Calculated properties

Compound	Space group	Method	Remark	Result
Hf<sub>4</sub>Pd	I4/mmm, #139	MACE-MPA-0 (machine-learned potential)	-	volume of the unit cell 206.1 Å³; number of atoms in the cell 10
WMo<sub>2</sub>VSe<sub>8</sub>	Pmm2, #25	GFN1-xTB (tight binding)	doubtful: it relaxed to a cell whose proportions differ from the given one's by over 8%	unit cell volume 223.8 Å³; number of formula units Z 1
YRh<sub>2</sub>Ga<sub>2</sub>C	Fmmm, #69	DFT-HSE06	-	cell volume (24 atoms) 402.4 Å³
MnScTiO<sub>4</sub>	Cmc2<sub>1</sub>, #36	r2SCAN+U	-	volume of the unit cell 301.8 Å³; number of atoms in the cell 28
CaPbCdO2Br2	Cm	SevenNet-l3i5 (machine-learned potential)	-	unit cell volume (Z = 2) 323.4 Å³; volume per atom 23.10 Å³
PbSnCO	P3m1, #156	rev-vdW-DF2	-	unit cell volume 76.93 Å³; number of formula units Z 1
Nb<sub>2</sub>O<sub>5</sub> (niobium pentoxide)	Pbam, #55	DFT-PBE	-	unit cell volume (14 atoms) 250.0 Å³
α-zinc molybdate	-	r2SCANh	-	unit cell volume (36 atoms) 514.8 Å³; volume per atom 14.30 Å³
ScGa<sub>2</sub>Al<sub>2</sub>	I4/mmm, #139	DFT-PBEsol	doubtful: two programs disagree under PBEsol	conventional cell volume (10 atoms) 176.9 Å³; volume per atom 17.69 Å³
NiSb2Te5	I4/mmm	r2SCAN+rVV10	-	unit cell volume 436.3 Å³; number of formula units Z 2; volume per atom 27.27 Å³
Fe<sub>2</sub>CoRh	P4/mmm, #123	DFT-r2SCAN	-	unit cell volume 49.68 Å³; number of atoms in the cell 4; volume per atom 12.42 Å³
CdZn3S3Te	Imm2	PET-OMat-S (machine-learned potential)	-	unit-cell volume 764.3 Å³; number of atoms in the cell 32; volume per atom 23.88 Å³